Computed values

At the DFT-r2SCAN level, L21 Fe2CoGa shows a largest atomic moment of 2.77 μB, a magnetisation of 1.75 T, a size of the spin polarisation at Fermi level of 55 % and a lead of parallel spins over the best other order of 136 meV per magnetic atom. In the lab, it shows a saturation moment per atom of 1.27 μB (L2_1).

According to PET-MAD-S 1.6 (machine-learned potential), orthorhombic tridymite (SiO2) [#20] (-2.4% biaxial strain in the (001) plane) has an energy relative to the unstrained cell of 4.500 meV/atom and a mean in-plane stress, positive in tension of -1.855 GPa.

According to HSEsol, LiSrGeSe3 [#162] has a theoretical band gap of 2.4 eV.

According to DFT-PBE, Ni3Be [Pm-3m] has an energy of formation of -0.2 eV/atom.